{"compound": "Rb2NaTa3O9", "space_group": "P-3m1", "method": "MACE-MPA-0+D3(BJ) (machine-learned potential)", "conventional cell volume (15 atoms) [Å³]": 195.3}
{"compound": "YbTe", "space_group": "Fm-3m", "method": "r2SCAN0", "volume of the conventional unit cell (Z = 4) [Å³]": 260.0, "volume per atom [Å³]": 32.50}
{"compound": "Ca₂Y₂AgAuSe₂Te₄", "space_group": "#38", "method": "PBEsol", "volume of the unit cell [Å³]": 628.8, "number of atoms in the cell": 24, "volume per atom [Å³]": 26.20}
{"compound": "WMo₂O₇", "space_group": "#9", "method": "r2SCAN+rVV10", "unit cell volume [Å³]": 453.6, "number of formula units Z": 4}
{"compound": "Na₅In₂Ga₃O₁₀", "space_group": "#12", "method": "r2SCAN+rVV10", "conventional cell volume [Å³]": 438.4, "number of formula units Z": 2}
{"compound": "TlFeS₂", "space_group": "#12", "method": "MACE-MPA-0 (machine-learned potential)", "remark": "not the ground state", "unit-cell volume [Å³]": 381.8, "number of atoms in the cell": 16}
{"compound": "YSc₂AlN₄", "space_group": "#160", "method": "PBEsol", "conventional cell volume (hexagonal axes, Z = 3) [Å³]": 269.0}
{"compound": "Li₄SrN₂", "space_group": "#141", "method": "MACE-MPA-0 (machine-learned potential)", "volume of the unit cell [Å³]": 389.7, "number of formula units Z": 4}